Fe3Si2W (P4/mmm, no. 123) was studied in r2SCAN, where its log moment slope with log volume equals 7.85 and its hydrostatic bulk modulus equals 222 GPa. Within r²SCAN+rVV10 shifted to the HSE06 gap, I3LiNa2 (Immm, no. 71) is found to have an onset of direct absorption at 1 per μm of 4.91 eV, a theoretical onset above band gap of 0.03 eV, an onset of direct absorption at 10 per μm of 5.78 eV, a direct absorption at 589 nm of 0.00 per μm and an efficiency of an ideal solar cell 0.5 μm thick by direct absorption of 0.0 %. Se on Zn's site in Mg3ZnSe4 (P-43m) was studied in r²SCAN+rVV10 with HSE06 band edges, where its zero phonon line (hole capture at charge -1) equals 2.21 eV, its relaxation energy (hole capture at charge -1) equals 1.07 eV, its mean phonon energy (hole capture at charge -1) equals 16 meV, its lower bound on the Huang Rhys factor (hole capture at charge -1) equals 65.8, its classical barrier to nonradiative capture (hole capture at charge -1) equals 0.31 eV and its emission peak if radiative (hole capture at charge -1) equals 1.15 eV. AlKMg2Te4 (I-42m, no. 121) was studied in GW (G0W0 from r²SCAN), where its theoretical band gap equals 3.2 eV. Within HSE06, Cl2O8Se3Sr3 (Pnma, no. 62) is found to have a theoretical band gap of 4.9 eV. La2AgGaSe5 (Cmc21) was studied in r²SCAN+rVV10, where its rms displacement at 298 K (Ga, a) equals 0.094 Å, its rms displacement at 298 K (Ga, b) equals 0.115 Å, its rms displacement at 298 K (Ga, c) equals 0.095 Å, its rms displacement at 298 K (Se, a) equals 0.099 Å, its rms displacement at 298 K (Se, b) equals 0.105 Å and its rms displacement at 298 K (Se, c) equals 0.100 Å. Within r2SCAN, SrCa4Al5Sn (P-6m2) is found to have a states at Fermi level with spin-orbit coupling of 0.37 per eV per atom. Within r2SCAN, FeIr5 (Amm2) is found to have a sizes of spin moments (with spin-orbit coupling, Fe) of 3.15 μB and a net spin moment (with spin-orbit coupling) of 3.12 μB per formula unit. Within r2SCAN, Al2CuTi6 (P-62m, no. 189) is found to have a bulk modulus of 128 GPa. Within rSCAN, Cd substituting for Si (site 2 of 4) in SiO2 (P1) (1 in 8) (remark: doubtful: it includes the strain energy of another functional's geometry) is found to have a substitution energy of 10.6 eV. Within HSE06, MoSi2-type AlAu2 (I4/mmm, no. 139) (+2% equibiaxial strain in (110)) is found to have a lowest optical phonon at the zone centre (negative if imaginary) of 66.68 cm⁻¹. Y5RuPt2 (Pbam) was studied in r2SCAN, where its reflectance (450 nm) equals 47 %, its reflectance (550 nm) equals 48 %, its reflectance (633 nm) equals 50 % and its reflectance (650 nm) equals 51 %. Within r2SCAN, Ca3In3Pd2 (P-62m, no. 189) is found to have a permittivity at 633 nm (ε1) of -8.8 and a permittivity at 633 nm (ε2) of 12. Within r2SCAN, half-Heusler BiNiY is found to have a rms displacement along one axis at 298 K (Y) of 0.076 Å, a rms displacement along one axis at 298 K (Ni) of 0.086 Å and a rms displacement along one axis at 298 K (Bi) of 0.073 Å. Within PET-OMAD-S (machine-learned potential), TiAuZnSi (Pmmm) is found to have a bulk modulus of 134 GPa. Within PBEsol, Nb2MoRu (Fm-3m) (remark: without LO-TO splitting) is found to have a top optical phonon of 229 cm⁻¹.